First-principles data

compound	space group	system	functional	remark	result
tantalum vanadium cobalt boride Ta₂VCo₂₀B₆	Fm-3m	-	r²SCAN	-	magnetic moment 0.76 μB per atom
Y-Ni-In compound Y₂Ni₂In	Cmmm	-	r²SCAN	-	dω/dP of the highest-frequency phonon 3.3 cm-1/GPa; mode Grüneisen parameter γ of the highest optical phonon 1.28; lowest mode gamma of vibrations at 50 cm-1 or higher 1.0; bulk modulus of elasticity 84 GPa
RbLiThO3	Cmcm	-	r²SCAN	-	mean atoms-in-molecules (AIM) charge on Rb 0.84 e; mean atoms-in-molecules (AIM) charge on Li 0.87 e; mean atoms-in-molecules (AIM) charge on Th 2.64 e; mean atoms-in-molecules (AIM) charge on O -1.45 e
CaFe₂Sb₂(PO₄)₆	R-3	-	r2SCAN+U and HSE06	-	largest ω_LO among the polar modes 1300 1/cm
Ca-Ni-Zn compound Ca₂Ni₂Zn	C2/c	-	r²SCAN	-	imaginary part of the interband dielectric function at 3 eV 8.5; imaginary part of the interband dielectric function at 5 eV 2.9
RbSO2F	P21/m	-	r²SCAN	-	bulk elastic modulus 18 GPa
a-Hf₀.₈₉Al₀.₁₁O₁.₈₀₃N₀.₀₉₅	-	-	r2SCAN+rVV10	a learned potential made the glass	harmonic phonon specific heat at 100 K 0.116 J/g·K; harmonic phonon specific heat at 150 K 0.173 J/g·K; harmonic phonon specific heat at 200 K 0.219 J/g·K; harmonic phonon specific heat at 250 K 0.255 J/g·K; harmonic phonon specific heat at 300 K 0.280 J/g·K; harmonic phonon specific heat at 400 K 0.314 J/g·K
Na3InI2Cl4	P-1	+3% biaxial strain in the (001) plane, other dimensions held	PET-OMAD-S+D3(BJ) (machine-learned potential)	without LO-TO splitting	highest Γ-point phonon frequency 228 1/cm
Ba-Ag-Au-Ga compound Ba₂AgAu₃Ga₄	P-4m2	-	r²SCAN	-	spectral extent of optical hyperbolicity 0.00 eV; mean interband ε″ (800–2500 nm) 36
potassium silver sulfide KAgS	Pnma	-	HSE06	-	calculated electronic band gap 3.24 eV
barium hafnium oxide Ba₄Hf₃O₁₀	I4/mmm	valence-band holes	r2SCAN + SOC	-	thermoelectric power (TEP) at 300 K with doping of 1e+18 per cubic centimetre 783 μV K⁻¹; thermoelectric power (TEP) at 300 K with doping of 1e+19 per cubic centimetre 584 μV K⁻¹; thermoelectric power (TEP) at 300 K with doping of 1e+20 per cubic centimetre 386 μV K⁻¹; thermoelectric power (TEP) at 300 K with doping of 1e+21 per cubic centimetre 189 μV K⁻¹
Pd5AlP	P4/mmm	-	r²SCAN	metallic, and in good metals electrons carry most of the heat	K/G 2.61; longitudinal speed of sound 5.42 km s⁻¹; shear wave velocity 2.73 km s⁻¹; average speed of sound 3.06 km s⁻¹; Debye temperature (Θ_D) 372 K; minimum lattice thermal conductivity κ_min 1.0 W/m-K
AgMg2AlS4	I-42m	-	r²SCAN	-	formation enthalpy -1.29 eV/atom
celestine (SrSO4)	Pnma	C on O's site, site 4c at 0.41 0.25 0.91, in the growth that favours it most	r2SCAN with HSE06 band edges	-	formation energy at the VBM for charge state +4 -3.41 eV; formation energy at the VBM for charge state +2 -0.37 eV; formation energy at the VBM for charge state +1 2.27 eV; formation energy at the VBM for charge state 0 5.09 eV; formation energy at the VBM for charge state -1 9.46 eV; formation energy at the VBM for charge state -2 14.49 eV
YScAsTe	R3m	-	r2SCAN+rVV10	-	optical absorption per unit volume of a small spherical particle in water between 400 and 700 nm 11 μm²/μm³; optical absorption per unit volume of a small spherical particle in water between 700 and 1350 nm 5.5 μm²/μm³
calcium nickel boride Ca₂Ni₃B₆	Cmmm	-	r²SCAN	-	imaginary part of the interband dielectric function at 3 eV 11; imaginary part of the interband dielectric function at 5 eV 4.4